Calculated properties

## hexagonal MgNi3B2 [P6422, #181]
r²SCAN results
sum of the 0 K compliance matrix elements S11 and S12: 2.27 1/TPa
S13 at 0 K: -0.50 1/TPa
S33 at 0 K: 2.44 1/TPa

## trigonal Ca4Bi2O9 [P-3c1, #165]
r²SCAN results
sum of the 0 K compliance matrix elements S11 and S12: 4.38 1/TPa
S13 at 0 K: -1.88 1/TPa
S33 at 0 K: 8.23 1/TPa

## orthorhombic CoGe2 [Cmce, #64]
r²SCAN results
S11 at 0 K: 5.39 1/TPa
S22 at 0 K: 4.95 1/TPa
S33 at 0 K: 4.92 1/TPa
S12 at 0 K: -1.46 1/TPa
S13 at 0 K: -1.38 1/TPa
S23 at 0 K: -1.22 1/TPa